G0W0 with spin-orbit coupling predicts that ScInO3 in R-3 has a theoretical band gap of 5.3 eV.
r2SCAN+rVV10 gives the (0001) face of Pb$_{4}$Bi$_{3}$ in P6$_{3}$/m, No. 176 a surface energy of 0.4 J/m².
HSE06 predicts that PdSbO$_{4}$ in I4$_{1}$md, No. 109 has a theoretical gap of one spin of 2.42 eV.
r2SCAN gives Ti$_{6}$Al$_{2}$Ge$_{4}$C$_{3}$ in C2/c, No. 15 a density of 5.06 g/cm³, an energy above competing phases of 81 meV/atom, a cohesive energy of 5.56 eV/atom and a states at Fermi level of 0.42 per eV per atom.
r2SCAN predicts that HgLi$_{2}$AcBi$_{2}$ in P$\bar{3}$m1, No. 164 has a volume of 27 Å³ per atom.
r2SCAN gives Ge substituting for In in In2Si2O7 in C2/m (1 in 6) a substitution energy of 2.8 eV.
r2SCAN gives YRhTiO$_{5}$ in Pbam, No. 55 a volume of 11 Å³ per atom.
r2SCAN+rVV10 gives SrYAgTe$_{3}$ in P2$_{1}$/m, No. 11 a field gradient Vzz (Ag) of 1.63 ×10²¹ V/m², a field gradient's asymmetry (Ag) of 0.23, a field gradient Vzz (Sr) of -2.21 ×10²¹ V/m², a field gradient's asymmetry (Sr) of 0.36, a quadrupole coupling size (Sr) of 16.3 MHz and a highest NQR line (Sr) of 2.69 MHz.
optB86b-vdW gives MgZnLa$_{2}$Ge$_{2}$ in Immm, No. 71 (remark: doubtful: it includes the strain energy of another functional's geometry) a formation energy of -0.6 eV per atom.
r2SCAN shifted to the HSE06 gap predicts that monoclinic erbium pentaphosphate has a refractive index at 589 nm (perpendicular to the bc plane) of 1.59, a refractive index at 589 nm (along b) of 1.61 and a refractive index at 589 nm (along c) of 1.62.
r2SCAN gives Y$_{4}$RuPd$_{2}$ in R$\bar{3}$m, No. 166 a unscreened plasma energy of free electrons of 3.79 eV, a lowest plasmon of 11.61 eV, a plasmonic quality −ε1/ε2 at 633 nm of 0.24, a sunlight absorbed by an opaque piece of 43 %, a daylight through a 10 nm film of 36 % and a width of hyperbolic range of 0.00 eV.
r2SCAN+U predicts that the (10-1) surface of Ca2ScMoO6 in P21/c (ending in O over O and O) has an outer atoms move out from slab middle (O) of -0.28 Å.